First-principles data

Formula  Symmetry  Case  Functional  Result
Sr2AuF6  Cmce  -  r2SCAN shifted to the HSE06 gap  long-wavelength refractive index 1.56; ion-clamped dielectric constant 2.44; refractive index n (λ = 589 nm) 1.58; static electronic birefringence 0.039; Δn at 589 nm 0.044; V_d 55
Rb3In(OH)6  R-3c  -  DFT-r2SCAN  ΔE_hull 0.0 meV per atom; cohesive energy per atom 3.65 eV/atom; ρ_calc 3.63 g cm⁻³
Ba3MgAu3  C2/m  -  DFT-r2SCAN  EFG V_zz (Mg) 0.33 ×10²¹ V/m²; quadrupole asymmetry parameter for magnesium 0.29; absolute value of the nuclear quadrupole coupling constant of magnesium 1.59 MHz; highest nuclear quadrupole resonance frequency of magnesium 0.470 MHz
Sr2Mn(BO3)2  C2/m  at 300 K  r2SCAN+U  phonon thermal conductivity 2.9 W m⁻¹ K⁻¹; lattice thermal conductivity without isotope scattering 3.0 W m⁻¹ K⁻¹; lattice thermal conductivity including grain-boundary scattering (100 nm grains) 2.4 W m⁻¹ K⁻¹; phonon thermal diffusivity 1.2 mm²/s; C_V per unit volume 2.44 MJ/(m³ K); anharmonic linewidth/frequency (heat-capacity-weighted, %) 2.8
BaBe(PO4)F  Cc  -  DFT-r2SCAN  enthalpy of formation -3.18 eV/atom
CePd2Al3In5  Cm  -3% biaxial strain in the (100) plane  PET-OMat-S (machine-learned potential)  volume per atom 21.1 A^3/atom
ScFeC2  Amm2  -0.8% biaxial strain in the (001) plane  PBEsol+DMFT  maximum PM-phase persistent d-shell moment 0.513 μ_B; maximum short-time (τ = 0) d-shell moment 1.780 μ_B; QP mass enhancement 1.524
K2Si2S5  C2/c  -  r2SCAN+rVV10  ρ_calc 2.14 g cm⁻³; signed distance to the hull of all other phases (positive above) -43 meV per atom; cohesive energy per atom 4.15 eV/atom